Hg$_2$UO$_4$ (space group R-3m) was studied in r2SCAN+rVV10, where its volume of the unit cell (hexagonal axes) equals 335.6 Å³ and its number of atoms in the cell equals 21.

Within r2SCAN, LiSrBi (space group P6$_3$/mmc) is found to have a conventional cell volume of 177.7 Å³, a number of formula units Z of 2 and a volume per atom of 29.62 Å³.

Within revTPSS, AuNiP (space group P4/nmm) is found to have a volume of the unit cell of 83.53 Å³, a number of formula units Z of 2 and a volume per atom of 13.92 Å³.

NaCl-type CaSe was studied in revPBE+D3(BJ), where its cell volume V (8 atoms) equals 202.1 Å³.

Within r2SCAN, LaBeSi (space group P-6m2) is found to have a unit cell volume (Z = 1) of 61.20 Å³.

O3-NaFeO$_2$ was studied in r2SCAN+U+rVV10, where its unit cell volume (hexagonal axes) equals 126.1 Å³ and its number of atoms in the cell equals 12.

NaCoHP$_2$O$_7$ (space group P1) was studied in r2SCAN+U, where its cell volume V equals 258.0 Å³ and its number of atoms in the cell equals 24.

Na$_2$GePoO$_6$ (space group P-31c) was studied in r2SCAN, where its unit-cell volume (Z = 2) equals 254.4 Å³.

Within r2SCAN+rVV10, HgBeO$_2$ (space group P2$_1$) is found to have a volume of the conventional unit cell (48 atoms) of 570.2 Å³.

Mn$_3$Co$_4$Ru$_2$Bi$_3$ (space group Imm2) was studied in PBEsol, where its unit cell volume (24 atoms) equals 349.4 Å³.

Within r2SCAN+rVV10, MgAl$_2$Te$_4$ (space group I-4) is found to have a conventional cell volume of 452.2 Å³ and a number of atoms in the cell of 14.

NaMn2F5 (space group P-1) was studied in r2SCAN, where its cell volume (16 atoms) equals 206.1 Å³.

Tl$_2$MgF$_4$ (space group I4/mmm) was studied in HSEsol, where its unit cell volume (Z = 2) equals 225.1 Å³.

Ni31Si12 (space group P321) was studied in revPBE+D3, where its conventional cell volume (Z = 1) equals 449.3 Å³ and its volume per atom equals 10.45 Å³.

RbTl$_2$NbSe$_4$ (space group I-42m) was studied in HSE06, where its cell volume V (16 atoms) equals 539.5 Å³.

Within PBE, antiperovskite Lu$_3$InN (space group Pm-3m) is found to have a cell volume V (Z = 1) of 103.3 Å³.

Within vdW-DF3-opt2, SbRh$_3$ (space group Pm-3m) is found to have a unit-cell volume (4 atoms) of 60.83 Å³.

Mn$_2$Co$_2$Zn (space group P4$_1$2$_1$2) was studied in r2SCAN, where its unit cell volume (20 atoms) equals 255.0 Å³.

rock-salt EuS (space group Fm-3m) was studied in vdW-DF-cx, where its conventional cell volume equals 190.4 Å³ and its number of atoms in the cell equals 8.

Within r2SCAN, BaSnN2 (space group R-3m) is found to have a unit cell volume (hexagonal axes, Z = 3) of 191.0 Å³ and a volume per atom of 15.92 Å³.

Sc$_4$RuPd$_2$Zn (space group R-3m) was studied in r2SCAN, where its unit cell volume (hexagonal axes, 24 atoms) equals 422.4 Å³ and its volume per atom equals 17.60 Å³.

Y$_2$HgSe$_4$ (space group P2/c) was studied in r2SCAN+rVV10, where its unit-cell volume equals 411.0 Å³ and its number of formula units Z equals 2.

Within r2SCANh, Li4Cu2Se3 (space group I-4m2) is found to have a cell volume (18 atoms) of 301.5 Å³.

Zn$_2$MoO$_4$ (space group C2/c) was studied in r2SCAN, where its cell volume V equals 371.9 Å³ and its number of formula units Z equals 4.

Ag$_2$IBr (space group P4/nmm) was studied in PET-MAD-S 1.6 (machine-learned potential), where its unit cell volume equals 215.0 Å³ and its number of atoms in the cell equals 8.

Within r2SCAN, TaRuCo (space group P6$_3$/mmc) is found to have a cell volume V (Z = 2) of 81.61 Å³.

RbSeO$_4$F (space group P-1) was studied in PBEsol, where its volume of the conventional unit cell equals 243.5 Å³ and its number of atoms in the cell equals 14.

perovskite CaRhO$_3$ was studied in r2SCAN, where its unit-cell volume equals 225.2 Å³ and its number of formula units Z equals 4.

GeMo$_2$O$_7$ (space group C2) was studied in r2SCAN+rVV10, where its conventional cell volume equals 235.4 Å³ and its number of formula units Z equals 2.

Within HSE06, Mg3CdZn2Te6 (space group Cm) is found to have a unit cell volume of 775.8 Å³, a number of formula units Z of 2 and a volume per atom of 32.33 Å³.

Within MACE-MPA-0 (machine-learned potential), CuZnO2 (space group P3m1) is found to have a conventional cell volume of 48.29 Å³ and a number of formula units Z of 1.

Within r2SCAN, Pr$_2$FeRuSi$_2$ (space group P-4m2) is found to have a conventional cell volume (6 atoms) of 122.2 Å³.